HISS gives Sn7Ge6Pb2Si (Pm) a volume of the conventional unit cell of 468.4 Å³ and a number of formula units Z of 1.
r2SCAN+U predicts that Ni3NbO6 (R3) has a volume of the conventional unit cell (hexagonal axes) of 306.3 Å³ and a number of formula units Z of 3.
mBEEF gives MgLaAgSi2 (I-4m2) a volume of the conventional unit cell (Z = 2) of 200.9 Å³.
DFT (r2SCAN) gives BaSi4O9 (P-6c2) a volume of the conventional unit cell (Z = 2) of 344.6 Å³.
DFT (r2SCAN) gives BiTiO3 (R3m) a volume of the conventional unit cell (hexagonal axes) of 190.5 Å³, a number of atoms in the cell of 15 and a volume per atom of 12.70 Å³.
DFT (r2SCAN) predicts that Hf2Ru3Al (P4/mmm) has a volume of the conventional unit cell of 94.14 Å³, a number of formula units Z of 1 and a volume per atom of 15.69 Å³.
EAM (force field) predicts that iron (Fe) (Fm-3m) has a volume of the conventional unit cell (4 atoms) of 46.88 Å³ and a volume per atom of 11.72 Å³.
DFT (r2SCAN) predicts that Sn3Ge3P5N3 (P-6) has a volume of the conventional unit cell (Z = 1) of 286.0 Å³ and a volume per atom of 20.43 Å³.
DFT (r2SCAN) predicts that CeNi2Ga7 (Cmcm) has a volume of the conventional unit cell (Z = 4) of 682.8 Å³.
DFT (PBE) gives Pt2RuNiSi4 (Pm) a volume of the conventional unit cell (8 atoms) of 113.8 Å³ and a volume per atom of 14.22 Å³.
r2SCAN+rVV10 gives KAg2VS4 (P2) a volume of the conventional unit cell (Z = 1) of 207.9 Å³ and a volume per atom of 25.99 Å³.
PET-MAD-S 1.6+D3(BJ) (machine-learned potential) predicts that Sb4S3SeTe2 (R3m) has a volume of the conventional unit cell (hexagonal axes) of 818.1 Å³, a number of atoms in the cell of 30 and a volume per atom of 27.27 Å³.